## Mo2Si (space group I4/mcm)
a learned potential, harmonic, at constant volume, without any electrons' part, on a structure that the potential relaxed and DFT didn't results
lattice specific heat C_v at 298 K (harmonic phonons, ML potential): 65.4 J/(mol K)

## hafnium pyrophosphate (HfP2O7) (space group P21/c), temperature: 300
self-consistent phonons (a learned potential corrected by r2SCAN, on DFT's structure as the potential relaxed it when warm) results
SCPH phonon entropy S_ph(300 K) from an ML potential with an r²SCAN correction: 160 J/(mol K)
dynamical stabilization temperature (SCPH, r2SCAN-corrected potential): 0.0 K
degree of anharmonicity σ at room temperature from SCPH with a machine-learned potential corrected to r2SCAN, neglecting zero-point vibrations: 0.19